{"compound": "cubic Ta2MoOs", "space_group": "#225", "method": "r2SCAN", "bulk modulus K [GPa]": 280}
{"compound": "orthorhombic Ba2Au3Zn2", "space_group": "#63", "method": "r2SCAN", "Drude plasma frequency [eV]": 3.10, "rms electron group velocity at E_F [×10⁵ m/s]": 4.21, "ρλ [×10⁻¹⁶ Ω m²]": 24.1, "minimum plasma energy ħω_p [eV]": 2.95, "maximum plasma frequency [eV]": 3.34, "ρλ along the most favorable axis [×10⁻¹⁶ Ω m²]": 22.1}